DFT results

Task: estimate the DFT (LDA) result for AgCu2Al [P-6m2].
Answer: heat of formation 0.0 eV atom⁻¹

Q: What does r²SCAN+U give for Tl2ZnPu3O12 [P-1, No. 2]?
A: The energy above the hull (EAH) is 222 meV per atom and the density is 7.45 g cm⁻³.

Q: What does DFT-r2SCAN give for V12AuGa3 [Pmmm, No. 47]?
A: The shear modulus is 76.3 GPa, the Young's modulus E is 194 GPa, the transverse contraction ratio is 0.27, the density is 7.54 g cm⁻³, the modulus of hydrostatic compression is 139 GPa and the universal anisotropy factor AU is 0.22.

Task: estimate the DFT-r2SCAN result for Dy2O2Te [I4/mmm, No. 139].
Answer: 5p orbital population per Te atom (occupied states) 4.7 and band center ε_5p − E_VBM of occupied Te states -2.04 eV

Task: estimate the DFT-r2SCAN result for Y(SeO4)Cl [C2/m, No. 12].
Answer: conduction-band density-of-states effective mass 3.3 m0, NC (300 K) 1.5e+20 cm⁻³, energy separation to the next conduction band 0.50 eV, mh 1.5 m0, m*_DOS,h 8.4 m0 and effective DOS Nv (T = 300 K) 6.1e+20 cm⁻³

Q: What does DFT-r2SCAN give for BaSi7P10 [P1, No. 1] (at 300 K)?
A: The lattice thermal conductivity κL in the a direction is 5.1 W m-1 K-1, the LTC along the b-axis is 4.5 W m-1 K-1 and the phonon thermal conductivity parallel to c is 4.5 W m-1 K-1.

Task: estimate the DFT-r2SCAN result for CuAu2Zn6 [C2/m, No. 12].
Answer: width of the hyperbolic frequency range 0.00 eV and average interband ε₂ between 800 and 2500 nm 39

Task: estimate the DFT-r2SCAN result for Ni14CuGe [Amm2, No. 38].
Answer: plasma energy 4.24 eV, √⟨v_F²⟩ 2.67 ×10⁵ m/s, resistivity–mean free path product (ρλ) 9.82 ×10⁻¹⁶ Ω m², minimum unscreened plasma frequency 4.10 eV, highest plasma frequency ωp in any direction 4.43 eV and product of bulk resistivity and mean free path (ρ0λ) along the optimal axis 7.97 ×10⁻¹⁶ Ω m²

Q: What does DFT-HSE06 give for Ba2Ag6In [P-3m1]?
A: The average volume per atom is 26 Å3/atom.

Q: What does r²SCAN+rVV10 give for the B5AsP4 (130) surface [I-4, No. 82]?
A: The γ_surf is 2.3 J m-2.

Task: estimate the DFT-r2SCAN result for NbVGa2 [P4/mmm].
Answer: reflectivity at 450 nm 44 %, reflectivity at 550 nm 51 %, reflectivity at 633 nm 61 % and reflectivity at 650 nm 62 %

Q: What does DFT-r2SCAN give for Ca3Er2PuN6 [C2/m]?
A: The average volume per atom is 14 Å3/atom.